Computed values

r2SCAN run on BaBeHP (#156) finished: nearest-neighbour Be–H distance = 1.45 Å, nearest-neighbour Be–P distance = 2.35 Å, nearest-neighbour Ba–H distance = 2.45 Å
r2SCAN run on B₂CoNiSc (#119) finished: B–B nearest-neighbor distance = 1.93 Å, nearest-neighbour Co–B distance = 2.07 Å, nearest-neighbour Ni–B distance = 2.07 Å, nearest-neighbour Sc–B distance = 2.61 Å
r2SCAN run on Nb₂Pt₃ (#71) finished: nearest-neighbour Nb–Pt distance = 2.77 Å, Pt–Pt nearest-neighbor distance = 2.80 Å
r2SCAN+rVV10 run on molybdic anhydride (MoO₃) (#63) finished: nearest-neighbour Mo–O distance = 1.66 Å